Simulation summary

Crystal	Symmetry	Theory	Result
Bi2FeMnO6	P1	r2SCAN+U	hull distance 29 meV/atom; crystallographic density D_x 8.24 g/cm³; heat of formation with spin-orbit effects included -1.502 eV per atom
C6H10	P-1	r2SCAN+rVV10	hull distance 98 meV/atom; E_coh 4.45 eV per atom; crystallographic density D_x 1.14 g/cm³
ordered Cs1.5Li0.5PuS3	C2/m	r2SCAN+rVV10	hull distance 29 meV/atom; E_coh 4.17 eV per atom; crystallographic density D_x 5.27 g/cm³; heat of formation with spin-orbit effects included -1.707 eV per atom
F5TlZn2	Cmcm	DFT (r2SCAN)	hull distance 70 meV/atom; E_coh 3.55 eV per atom; crystallographic density D_x 6.35 g/cm³; heat of formation with spin-orbit effects included -2.345 eV per atom